Simulation summary

Calculations on Co2NiPd in P21/m with PBEsol+DMFT yield an electronic specific-heat coefficient γ of 98.36 mJ/(mol K²).
With r²SCAN, we obtain for tetragonal K₂Au in I4/mcm an E_hull of 37 meV atom⁻¹, a cohesive energy of 1.91 eV atom⁻¹, a N(EF) of 0.41 per eV per atom, a bare Sommerfeld coefficient of 2.94 mJ/(mol K²), a D_calc of 3.77 g cm⁻³ and a SOC-corrected formation energy of -0.174 eV atom⁻¹.
With r²SCAN, we obtain for monoclinic Y₂Cu₇Zn₃ in P2/m an E_hull of 1 meV atom⁻¹, a cohesive energy of 3.60 eV atom⁻¹, a N(EF) of 0.52 per eV per atom, a bare Sommerfeld coefficient of 14.9 mJ/(mol K²) and a D_calc of 7.51 g cm⁻³.
With r²SCAN, we obtain for monoclinic Hf₆C₅N in C2/m an E_hull of 0.0 meV atom⁻¹, a cohesive energy of 8.02 eV atom⁻¹, a N(EF) of 0.13 per eV per atom, a bare Sommerfeld coefficient of 3.8 mJ/(mol K²), a D_calc of 12.83 g cm⁻³ and a SOC-corrected formation energy of -1.267 eV atom⁻¹.
Calculations on monoclinic Ag₄Br₃Cl₂ in C2/c with r²SCAN+rVV10 yield an E_hull of 22 meV atom⁻¹, a cohesive energy of 2.68 eV atom⁻¹, a N(EF) of 0.78 per eV per atom, a bare Sommerfeld coefficient of 16.56 mJ/(mol K²) and a D_calc of 5.75 g cm⁻³.
With r²SCAN, we obtain for triclinic LaMgCo in P1̄ an E_hull of 140 meV atom⁻¹, a cohesive energy of 3.42 eV atom⁻¹, a N(EF) of 0.54 per eV per atom, a bare Sommerfeld coefficient of 3.81 mJ/(mol K²) and a D_calc of 5.36 g cm⁻³.
With r²SCAN, we obtain for Rb4CoH6 in Im-3m an E_hull of 70 meV atom⁻¹, a cohesive energy of 2.16 eV atom⁻¹, a N(EF) of 0.17 per eV per atom, a bare Sommerfeld coefficient of 4.3 mJ/(mol K²) and a D_calc of 2.55 g cm⁻³.
Calculations on monoclinic Ca₃Rh₂Ga₄ in C2/m with r²SCAN yield an E_hull of 48 meV atom⁻¹, a cohesive energy of 3.83 eV atom⁻¹, a N(EF) of 0.48 per eV per atom, a bare Sommerfeld coefficient of 10.26 mJ/(mol K²) and a D_calc of 5.31 g cm⁻³.
Calculations on orthorhombic Gd₂RuO₅ in Pnma with PET-OMat, harmonic, on a structure that the potential relaxed and DFT didn't yield an ω_upper/ω_lower of the lowest phonon gap (MLIP, 1 if none) of 1.07, a zero-point energy from a machine-learned potential of 54.0 meV atom⁻¹ and a vibrational entropy at 298 K by a learned potential of 192.8 J/(mol K).
With GGA-PBEsol, we obtain for monoclinic ScInNb₂O₈ in P2 a one-third of the trace of the high-frequency dielectric tensor of 5.363, an orientation-averaged linear thermal expansion coefficient αL(300 K) of 4.022 ×10⁻⁶ K⁻¹, a Grüneisen coefficient at a temperature of 300 K of 0.772, a constant-pressure heat capacity at 300 K of 228.6 J/(mol K), an entropy at 298.15 K of 220.0 J/(mol K) and a direction-averaged n(0) of 2.316.
Calculations on AgNi2CoF8 in Cmmm with r²SCAN+U yield a vibrational contribution to the entropy at 50 K of 22 J/(mol K), a vibrational contribution to the entropy at 100 K of 79 J/(mol K), a vibrational contribution to the entropy at 200 K of 203 J/(mol K), a vibrational contribution to the entropy at 298 K of 299 J/(mol K), a vibrational contribution to the entropy at 600 K of 492 J/(mol K) and a vibrational contribution to the entropy at 1000 K of 642 J/(mol K).
Calculations on tetragonal Ba₂SbTe₅ in I4mm with r²SCAN+rVV10 yield an E_hull of 110 meV atom⁻¹, a cohesive energy of 3.48 eV atom⁻¹, a N(EF) of 0.25 per eV per atom, a bare Sommerfeld coefficient of 4.72 mJ/(mol K²), a D_calc of 5.71 g cm⁻³ and a SOC-corrected formation energy of -1.010 eV atom⁻¹.
Calculations on orthorhombic PbTm₂S₄ in Pnma with r²SCAN yield a vibrational contribution to the entropy at 50 K of 44.8 J/(mol K), a vibrational contribution to the entropy at 100 K of 103.6 J/(mol K), a vibrational contribution to the entropy at 200 K of 196.0 J/(mol K), a vibrational contribution to the entropy at 298 K of 259.0 J/(mol K), a vibrational contribution to the entropy at 600 K of 377.3 J/(mol K) and a vibrational contribution to the entropy at 1000 K of 465.5 J/(mol K).
Calculations on tetragonal K₂NiO₂ in I4/mmm with r²SCAN+U yield a CV at 50 K of 35.0 J/(mol K), a CV at 100 K of 74.0 J/(mol K), a CV at 200 K of 99.0 J/(mol K), a CV at 298 K of 108.5 J/(mol K), a CV at 600 K of 119.5 J/(mol K) and a CV at 1000 K of 122.5 J/(mol K).
With r²SCAN+rVV10, we obtain for a-As₃₉Se₄₈Te₁₃ (remark: a learned potential made the glass) a vibrational entropy S_vib at 300 K of 5.21 k_B per atom and a zero-point vibrational energy (ZPVE) of 24.7 meV atom⁻¹.
Calculations on monoclinic Ba₂SiS₄ in P2₁/m with r²SCAN+rVV10 yield a CV at 50 K of 53.9 J/(mol K), a CV at 100 K of 100.1 J/(mol K), a CV at 200 K of 140.0 J/(mol K), a CV at 298 K of 155.4 J/(mol K), a CV at 600 K of 169.4 J/(mol K) and a CV at 1000 K of 172.9 J/(mol K).
With Eliashberg theory (on r²SCAN's linear response, with PBEsol's spin-orbit correction), we obtain for bcc Ta an electronic heat capacity coefficient calculated with r2SCAN, after any correction for spin-orbit interaction of 5.96 mJ/(mol K²), an anisotropic Eliashberg Tc (r2SCAN, with any spin-orbit correction) of 8.9 K, an electron-phonon interaction constant λ of 1.02, a superconducting critical temperature Tc (isotropic Migdal–Eliashberg, r2SCAN, with any spin–orbit coupling correction) of 8.6 K, a spread of the SC gap Δ(k) over the FS (r2SCAN, incl. any SOC correction) of 27 % and a r2SCAN London penetration depth λL in the clean limit, including any SOC correction of 32 nm. When it is measured, the Sommerfeld coefficient is 5.86 mJ/(mol K²) and the electron–phonon coupling constant is 0.65.
Calculations on tetragonal TiNbGe in P4/nmm with r²SCAN yield an E_hull of 65 meV atom⁻¹, a cohesive energy of 5.56 eV atom⁻¹, a N(EF) of 0.48 per eV per atom, a bare Sommerfeld coefficient of 3.42 mJ/(mol K²) and a D_calc of 7.21 g cm⁻³.
With r²SCAN, harmonic, at constant volume, we obtain for orthorhombic NaAg₃O₂ in Ibam a Cv (r2SCAN, harmonic, T = 298 K) of 131.4 J/(mol K).
With r²SCAN, we obtain for orthorhombic Ca₂MnAs₂ in Cmc2₁ a vibrational contribution to the entropy at 50 K of 16.0 J/(mol K), a vibrational contribution to the entropy at 100 K of 56.5 J/(mol K), a vibrational contribution to the entropy at 200 K of 125.0 J/(mol K), a vibrational contribution to the entropy at 298 K of 170.5 J/(mol K), a vibrational contribution to the entropy at 600 K of 255.5 J/(mol K) and a vibrational contribution to the entropy at 1000 K of 318.5 J/(mol K).
With r²SCAN, we obtain for tetragonal ErMn₁₂ in I4̄m2 an E_hull of 16 meV atom⁻¹, a N(EF) of 0.34 per eV per atom, a bare Sommerfeld coefficient of 10.5 mJ/(mol K²), a D_calc of 6.69 g cm⁻³ and a total magnetization excluding 4f moments of 0.00 μB per formula unit.
Calculations on monoclinic C₄H₁₂N₂S₂Zn in C2/c with r²SCAN+rVV10 yield a vibrational contribution to the entropy at 50 K of 38 J/(mol K), a vibrational contribution to the entropy at 100 K of 88 J/(mol K), a vibrational contribution to the entropy at 200 K of 172 J/(mol K), a vibrational contribution to the entropy at 298 K of 242 J/(mol K), a vibrational contribution to the entropy at 600 K of 416 J/(mol K) and a vibrational contribution to the entropy at 1000 K of 596 J/(mol K).
Calculations on cubic HfFe₄Rh in F4̄3m with r²SCAN yield an E_hull of 99 meV atom⁻¹, a cohesive energy of 5.29 eV atom⁻¹, a N(EF) of 0.69 per eV per atom, a bare Sommerfeld coefficient of 9.78 mJ/(mol K²), a D_calc of 10.33 g cm⁻³ and a SOC-corrected formation energy of -0.219 eV atom⁻¹.
With r²SCAN+U, we obtain for trigonal InCrTeO₆ in P3̄1c a CV at 50 K of 17.1 J/(mol K), a CV at 100 K of 54.9 J/(mol K), a CV at 200 K of 120.6 J/(mol K), a CV at 298 K of 161.1 J/(mol K), a CV at 600 K of 204.3 J/(mol K) and a CV at 1000 K of 216.9 J/(mol K).